Simulation summary

Ca2Ag2STeF2 [P4mm] by rev-vdW-DF2 → shear modulus (Hill average) 28.79 GPa, Young's modulus (Hill average) 75.09 GPa, elastic constant C11 112.7 GPa, elastic constant C12 43.27 GPa, elastic constant C13 46.30 GPa